Simulation summary

## MnDy2BaO5 in Pnma
r²SCAN+U results
B/G: 2.00
v_l: 5.37 km/s
transverse wave speed c_T: 2.94 km/s
v_m: 3.27 km/s
θ_D: 403 K
amorphous limit of the lattice thermal conductivity: 1.1 W/(m·K)

## CaPb2S3 in P-3m1
DFT (PBEsol) results
bulk modulus B_0: 61 GPa

## MgMnSiO4 in Pnma
r²SCAN+U results
square root of the per-axis mean-square displacement (MSD) of Mg at 0 K: 0.051 angstrom
square root of the per-axis mean-square displacement (MSD) of Mn at 0 K: 0.043 angstrom
square root of the per-axis mean-square displacement (MSD) of Si at 0 K: 0.041 angstrom
square root of the per-axis mean-square displacement (MSD) of O at 0 K: 0.054 angstrom

## amorphous silicon-carbon-hydrogen (11 at.% Si, 76 at.% C and 13 at.% H, mass density 2.675 g cm⁻³)
r²SCAN+rVV10 results
remark: a learned potential made the glass; this method failed its lab check; its conductivities tend to be low
Allen–Feldman κ at 100 K: 0.419 W/(m·K)
Allen–Feldman κ at 150 K: 0.726 W/(m·K)
Allen–Feldman κ at 200 K: 1.00 W/(m·K)
Allen–Feldman κ at 250 K: 1.24 W/(m·K)
Allen–Feldman κ at 400 K: 1.71 W/(m·K)
Allen–Feldman κ at 500 K: 1.89 W/(m·K)

## BaCaGeS4 in P21/m
hybrid DFT (HSE06) results
calculated smallest direct gap: 3.64 eV
calculated SOC-corrected band gap: 3.43 eV

## Y6GaP2Se3 in C2/m
DFT (r2SCAN) results
P 3p-band center vs. E_F (occupied states): -3.23 eV
occupation n_4p per Se atom: 4.7
Se 4p-band center vs. E_F (occupied states): -4.56 eV

## SnAg2BaTe4 in I222
r²SCAN+rVV10 results
occupation n_4d per Ag atom: 9.9
Ag 4d-band center vs. E_F (occupied states): -4.50 eV
occupation n_5p per Ba atom: 6.0
Ba 5p-band center vs. E_F (occupied states): -14.15 eV
occupation n_5s per Sn atom: 1.4
Sn 5s-band center vs. E_F (occupied states): -8.81 eV

## C28H28N4O2S2 in P-1
r²SCAN+rVV10 results
enthalpy of formation: -0.07 eV per atom